Within PBEsol, ZrZn5 (Cmmm) is found to have a unit cell volume of 183.9 Å³ and a number of formula units Z of 2. Ru4AlGe3 (P4/mmm) was studied in r²SCAN, where its cell volume V (8 atoms) equals 107.9 Å³. Within r2SCAN+rVV10, Ni1 P4 Pd2 S2 (P21/c) is found to have a conventional cell volume of 305.3 Å³ and a number of formula units Z of 2. HfIrNi2Ge2 (P4mm) was studied in r2SCAN+rVV10, where its cell volume V equals 84.55 Å³ and its number of formula units Z equals 1. MnTi4O10 (manganese titanium oxide) (I41/a) was studied in r2SCAN+U, where its conventional cell volume equals 672.6 Å³ and its number of atoms in the cell equals 60. stannite-type Cu2CdGeTe4 was studied in LDA, where its unit cell volume equals 433.6 Å³ and its number of formula units Z equals 2. Within r2SCANh, AgHg2BSe4 (Pmn21) is found to have a unit-cell volume of 382.9 Å³ and a number of formula units Z of 2. Ca2TiSnO6 (P4/mmm) was studied in BLYP+U, where its cell volume equals 130.3 Å³ and its number of atoms in the cell equals 10. Within r²SCAN, intermetallic SmAuGa (Pnma) is found to have a volume of the unit cell of 256.8 Å³ and a number of atoms in the cell of 12. BaAgCuAs2 (P4/nmm) was studied in r²SCAN, where its volume of the conventional unit cell (Z = 2) equals 214.6 Å³. Within PBEsol, Na2 Nb1 Se3 Ta1 Te1 (Cm) is found to have a unit cell volume of 672.5 Å³, a number of atoms in the cell of 32 and a volume per atom of 21.02 Å³. Within r²SCAN, Ca1 Ge1 N1 Ru2 (Cmcm) is found to have a conventional cell volume of 308.6 Å³ and a number of atoms in the cell of 20. Na4 P2 S7 (Fmm2) was studied in r2SCAN+rVV10, where its volume of the unit cell equals 1146 Å³, its number of formula units Z equals 4 and its volume per atom equals 22.04 Å³. Within PBEsol, AlNbO4 (aluminum niobium oxide) (Imm2) is found to have a unit cell volume of 201.6 Å³ and a number of formula units Z of 2. RuPdAs (ruthenium palladium arsenide) (F-43m) was studied in r2SCAN+rVV10, where its unit-cell volume (12 atoms) equals 188.7 Å³. Within r²SCAN, Ca4MgTe5 (calcium magnesium telluride) (R-3m) is found to have a unit cell volume (hexagonal axes, 30 atoms) of 938.6 Å³. Within r²SCAN, intermetallic ScCo2Pt (Fmmm) is found to have a volume of the unit cell (Z = 56) of 3282 Å³. Ag2Cu3In (P-62m) was studied in r²SCAN, where its volume of the unit cell (Z = 1) equals 90.88 Å³. Ba3 Ge2 Po6 (R-3c) was studied in HSE06, where its unit cell volume (hexagonal axes, 66 atoms) equals 2837 Å³ and its volume per atom equals 42.99 Å³. RhAu2Zn3 (P4/mmm) was studied in r²SCAN, where its conventional cell volume (6 atoms) equals 89.04 Å³. Ag2InAlSe4 (I-4) was studied in r2SCAN+rVV10, where its unit cell volume equals 414.7 Å³ and its number of formula units Z equals 2. Within r²SCAN, NiAs-type BaO (P63/mmc) is found to have a conventional cell volume (Z = 2) of 82.24 Å³. Within PBEsol, Ca2MgSi2O7 (P-421m) is found to have a unit cell volume (24 atoms) of 304.1 Å³ and a volume per atom of 12.67 Å³. As3 Ga2 In2 P1 (Cm) was studied in SevenNet-0 (machine-learned potential), where its conventional cell volume (16 atoms) equals 413.6 Å³. Within LDA, intermetallic Co3Ag3Sn2 (R3m) is found to have a unit cell volume (hexagonal axes) of 384.2 Å³, a number of atoms in the cell of 24 and a volume per atom of 16.01 Å³. Within r²SCAN, intermetallic NiGa2 (Pmm2) is found to have a unit cell volume (72 atoms) of 1049 Å³. TaRhCu4 (F-43m) was studied in MACE-MPA-0 (machine-learned potential), where its volume of the unit cell equals 306.3 Å³ and its number of atoms in the cell equals 24. Within r²SCAN, BaHf2NbN5 (barium hafnium niobium nitride) (Immm) is found to have a unit-cell volume (18 atoms) of 243.7 Å³. ordered GaSb0.75As0.25 (P-43m) was studied in PBE, where its unit cell volume (8 atoms) equals 227.2 Å³. Within PET-OMat-S+D3(BJ) (machine-learned potential), C6F6 (P21/c) is found to have a unit cell volume (24 atoms) of 313.4 Å³. PdAg2 (I4/mmm) was studied in r²SCAN, where its unit cell volume equals 98.34 Å³ and its number of formula units Z equals 2. Within PET-OMat-S (machine-learned potential), InGaZnO4 (indium gallium zinc oxide) (R3m) is found to have a volume of the conventional unit cell (hexagonal axes) of 255.7 Å³ and a number of atoms in the cell of 21.